Computed values

Formula & Space group & Theory & Result \\
\hline
Cs3Sb2I9 & P-3m1 & PBE & unit-cell volume (14 atoms) 691.9 Å³; volume per atom 49.42 Å³ \\
Mo8SiGe3 & P422 & PET-MAD-S 1.6 (machine-learned potential) & unit-cell volume 179.5 Å³; number of atoms in the cell 12 \\
Pt-Ag compound Pt2Ag3 & R-3m, #166 & SevenNet-l3i5 (machine-learned potential) & unit-cell volume (hexagonal axes) 252.5 Å³; number of atoms in the cell 15; volume per atom 16.84 Å³ \\
plutonium titanium fluoride Pu2TiF8 & C2/m, #12 & r²SCAN+U & unit-cell volume (Z = 2) 335.5 Å³ \\
Pt-Zn compound Pt7Zn3 & C2/m, #12 & r2SCAN & unit-cell volume 293.8 Å³; number of atoms in the cell 20; volume per atom 14.69 Å³ \\
cesium zinc oxide Cs2ZnO2 & I4/mmm, #139 & r²SCAN+rVV10 & unit-cell volume 259.9 Å³; number of atoms in the cell 10; volume per atom 25.99 Å³ \\
Hf2Zr3Pb & P-6m2 & PBEsol & unit-cell volume 136.1 Å³; number of atoms in the cell 6 \\
MoNbCo6 & P-6m2 & PBEsol & unit-cell volume 90.03 Å³; number of atoms in the cell 8 \\
Ta-Cu compound TaCu3 & P4/mmm, #123 & PBEsol & unit-cell volume (Z = 1) 53.25 Å³ \\
Rh-Cu-Ga compound RhCu2Ga7 & P4/mnc, #128 & r2SCAN & unit-cell volume 612.4 Å³; number of atoms in the cell 40 \\
As3Ba2Ni2PV2 & C2, #5 & PBEsol & unit-cell volume 397.8 Å³; number of atoms in the cell 20; volume per atom 19.89 Å³ \\
I2MgO2Si & Pmm2, #25 & PBE+D3(BJ) & unit-cell volume (Z = 1) 114.1 Å³ \\